Calculated properties

Ge2 H3 Na1 O5 (P1) | DFT (PBEsol) | lowest zone-center optical phonon frequency (negative if imaginary): 39.09 cm-1 | average ε_∞: 2.910 | static refractive index n(0) averaged over directions: 1.706